Computed values

| Crystal | Space group | experiment | Functional | Result |
|---|---|---|---|---|
| Ho4Ga2AlSi2 | Amm2 | - | r²SCAN | density ρ 7.66 g/cm3; E_hull (compound itself excluded from the hull) 28 meV atom⁻¹; DOS at EF 0.54 per eV per atom |
| MnFeAs2 | Pmn2_1, No. 31 | - | r²SCAN | density ρ 6.98 g/cm3; cohesive energy of the solid 3.63 eV per atom; DOS at EF 0.287 per eV per atom |
| MgCdSi | Pm | - | r²SCAN | density ρ 4.32 g/cm3; E_hull (compound itself excluded from the hull) 75 meV atom⁻¹; cohesive energy of the solid 2.51 eV per atom; DOS at EF 0.15 per eV per atom |
| SeAt | P-1 | - | r2SCAN+rVV10 | density ρ 5.81 g/cm3; formation energy with SOC 0.010 eV per atom |
| La3CuSnSe7 | P6_3, No. 173 | density = 6.1208 g/cm³ (hexagonal, calculated from X-ray cell) | r2SCAN+rVV10 | density ρ 6.09 g/cm3; E_hull (compound itself excluded from the hull) -26 meV atom⁻¹; cohesive energy of the solid 4.92 eV per atom |
| HfZrSe2Te2 | P-6m2, No. 187 | - | rVV10 | density ρ 6.597 g/cm3; ⟨dNN⟩ 2.843 Å; cell parameter a 3.837 Å; c lattice constant 13.48 Å; mean bond length between the Zr site and its 6 nearest neighbours 2.774 Å |
| amorphous Si0.85Mg0.15O1.064N0.524 | - | - | a learned potential | density ρ 2.637 g/cm3; number density 79.226 atoms/nm³; mean coordination of the cations 4.097 |
| TlSiTe3 | C2/m, No. 12 | - | r2SCAN+D3(BJ) | density ρ 6.317 g/cm3; ⟨dNN⟩ 2.587 Å; cell parameter a 7.175 Å; b-axis lattice constant 12.40 Å; c lattice constant 7.662 Å; cell angle beta (conventional cell) 108.4 ° |
| AgInS2 | P6_3mc, No. 186 | AgInS2 (chalcopyrite, I-42d): density = 5 g/cm³ (low-temperature form) | r²SCAN | density ρ 5.49 g/cm3; cohesive energy of the solid 3.33 eV per atom |
| Rh2WO6 | P-31m | - | GGA-PBEsol | density ρ 8.71 g/cm3; E_hull (compound itself excluded from the hull) 76 meV atom⁻¹; DOS at EF 0.08 per eV per atom |
| PdCu2Zn5 | I4/mmm, No. 139 | - | r²SCAN | density ρ 8.79 g/cm3; E_hull (compound itself excluded from the hull) 45 meV atom⁻¹; cohesive energy of the solid 2.61 eV per atom |
| Au3Si | Cmmm | - | r²SCAN | density ρ 14.87 g/cm3; ⟨dNN⟩ 2.752 Å; cell parameter a 5.504 Å; b-axis lattice constant 7.652 Å; c lattice constant 3.282 Å; mean bond length between the Au site and its 12 nearest neighbours 2.920 Å |